Calculated properties

With r2SCAN, we obtain for monoclinic Zn2CaBaO4 [#14] a cell volume V of 448.3 Å³ and a number of atoms in the cell of 32.
With PET-OMat-S (machine-learned potential), we obtain for tetragonal Mg4PbP2Bi2 [#123] a cell volume V of 258.7 Å³ and a number of atoms in the cell of 9.
With r2SCAN, we obtain for monoclinic ScLuLa2O6 [#12] a cell volume V (Z = 2) of 280.4 Å³ and a volume per atom of 14.02 Å³.
With HSEsol, we obtain for cubic PaCsTe3 [#221] a cell volume V of 200.6 Å³, a number of formula units Z of 1 and a volume per atom of 40.12 Å³.
With r2SCAN+U+rVV10, we obtain for W2HI2Br3 [Ama2] a cell volume V of 977.9 Å³, a number of formula units Z of 4 and a volume per atom of 30.56 Å³.
With SG4, we obtain for trigonal CoIrSrO6 [#149] a cell volume V (9 atoms) of 116.6 Å³.
With HSE06, we obtain for LaCd2HgSi [I4mm] a cell volume V (10 atoms) of 234.1 Å³ and a volume per atom of 23.41 Å³.
With B3LYP, we obtain for olivine ZnTm2S4 a cell volume V of 672.6 Å³ and a number of formula units Z of 4.
Calculations on tetragonal Ga3Ru4Zr [#123] with LDA yield a cell volume V (8 atoms) of 111.5 Å³.
With PET-OMAD-S (machine-learned potential), we obtain for CuAu-ordered GaInSb2 [#115] a cell volume V of 126.0 Å³, a number of formula units Z of 1 and a volume per atom of 31.51 Å³.
Calculations on Cu2ZnO4 [Fd-3m] with r2SCAN+U yield a cell volume V of 565.6 Å³, a number of formula units Z of 8 and a volume per atom of 10.10 Å³.
Calculations on triclinic BeMgGe2P3Sb [#1] with r2SCAN+rVV10 yield a cell volume V (Z = 1) of 171.6 Å³.
Calculations on tetragonal Al2NiSrSi [#107] with r2SCAN yield a cell volume V (Z = 2) of 184.9 Å³ and a volume per atom of 18.49 Å³.
With PBEsol, we obtain for orthorhombic Sn4SrBaO6 [#38] a cell volume V of 463.2 Å³ and a number of formula units Z of 2.
With PBEsol, we obtain for trigonal InNi2AgSb [#156] a cell volume V (Z = 1) of 83.38 Å³ and a volume per atom of 16.68 Å³.
With PBEsol, we obtain for Ba2HfZrSe6 [P-3m1] a cell volume V of 274.3 Å³ and a number of atoms in the cell of 10.